Crystal; Symmetry; Theory; Result
tetragonal Al₃AsSb₂; I-4m2, No. 119; PET-OMat-S (machine-learned potential); "conventional cell volume 334.6 Å³; number of formula units Z 2"
tetragonal V₃O₄; I4₁/amd, No. 141; r2SCAN+U; "conventional cell volume 301.8 Å³; number of formula units Z 4"
RbCu3S2; C2/m; r2SCAN+rVV10; conventional cell volume (Z = 4) 436.6 Å³
perovskite GdNiO₃; Pnma, No. 62; PBE; "conventional cell volume 220.6 Å³; number of atoms in the cell 20"
L12 Fe3Ga; Pm-3m; r2SCAN; conventional cell volume (Z = 1) 48.28 Å³
tetragonal SrZn₂Ga₂; I4/mmm, No. 139; r2SCAN; "conventional cell volume 201.8 Å³; number of formula units Z 2"
triclinic C₆H₂₂Cl₄N₂Sn; P-1, No. 2; PET-MAD-S 1.6+D3(BJ) (machine-learned potential); "conventional cell volume 361.0 Å³; number of atoms in the cell 35"
trigonal Ra₂LuTaO₆; P-3m1, No. 164; PBE0; "conventional cell volume 472.8 Å³; number of formula units Z 3"
orthorhombic TiO₂; Pnma, No. 62; PBEsol; "conventional cell volume (Z = 4) 115.3 Å³; volume per atom 9.606 Å³"
tetragonal PtAc₂N₂; I4/mmm, No. 139; r2SCAN; "conventional cell volume 196.6 Å³; number of atoms in the cell 10"
tetragonal Mg₂La₂Sb₂N; I4/mmm, No. 139; r2SCAN; conventional cell volume (14 atoms) 338.3 Å³
Ti4CO; I41md; r2SCAN; "conventional cell volume 302.4 Å³; number of formula units Z 4"
tetragonal Ti₅ZnAl₂; I4/mmm, No. 139; r2SCAN; "conventional cell volume 257.4 Å³; number of formula units Z 2"
tetragonal BaCaTe₄; I422, No. 97; r2SCAN; "conventional cell volume 431.0 Å³; number of formula units Z 2"
orthorhombic AuAsS; Pca2₁, No. 29; r2SCAN+rVV10; "conventional cell volume (Z = 4) 262.3 Å³; volume per atom 21.86 Å³"
tetragonal Nb₅Au; P4/mmm, No. 123; LDA; "conventional cell volume 102.7 Å³; number of atoms in the cell 6"
rhombohedral KHF₂; R-3m, No. 166; optPBE-vdW; "conventional cell volume (hexagonal axes) 209.3 Å³; number of formula units Z 3; volume per atom 17.44 Å³"
monoclinic K₂Mn₃S₄; P2/c, No. 13; r2SCAN; "conventional cell volume 422.1 Å³; number of atoms in the cell 18; volume per atom 23.45 Å³"
tetragonal BaMnSb₂; I4/mmm, No. 139; PET-OMat-S (machine-learned potential); "conventional cell volume 488.6 Å³; number of formula units Z 4; volume per atom 30.54 Å³"
tetragonal SnCSi₆; P-42m, No. 111; PBE; "conventional cell volume 152.0 Å³; number of formula units Z 1"
rhombohedral Nb₃WO₆; R3, No. 146; PBEsol; "conventional cell volume (hexagonal axes, Z = 3) 333.6 Å³; volume per atom 11.12 Å³"
MoRhCu4; F-43m; HISS; "conventional cell volume (24 atoms) 295.5 Å³; volume per atom 12.31 Å³"
rhombohedral AgYS₂; R-3m, No. 166; SevenNet-l3i5 (machine-learned potential); "conventional cell volume (hexagonal axes) 260.4 Å³; number of formula units Z 3"
alpha-WC; -; PET-MAD-S 1.6 (machine-learned potential); "conventional cell volume (2 atoms) 21.07 Å³; volume per atom 10.53 Å³"
hexagonal ZrSi₂; P6₄22, No. 181; HISS+SOC; "conventional cell volume 146.9 Å³; number of formula units Z 3; volume per atom 16.32 Å³"
orthorhombic TiOCl; Pmmn, No. 59; rVV10; conventional cell volume (Z = 2) 98.31 Å³
hexagonal TiP; P-6m2, No. 187; HSE06; "conventional cell volume (Z = 1) 31.10 Å³; volume per atom 15.55 Å³"
monoclinic Cs₃TlGa₂O₆; C2/m, No. 12; r2SCAN; "conventional cell volume 381.9 Å³; number of atoms in the cell 24; volume per atom 15.91 Å³"
B2 YIr; -; PBE; conventional cell volume (Z = 1) 40.40 Å³
tetragonal Na₂MoCl₄; P4/mmm, No. 123; r2SCAN+rVV10; conventional cell volume (14 atoms) 325.8 Å³
beta-Sn₃N₄; -; PET-OMAD-S (machine-learned potential); "conventional cell volume 232.3 Å³; number of atoms in the cell 14; volume per atom 16.59 Å³"
tetragonal ZrPdHg₂; P4/mmm, No. 123; r2SCAN; "conventional cell volume (Z = 1) 79.46 Å³; volume per atom 19.86 Å³"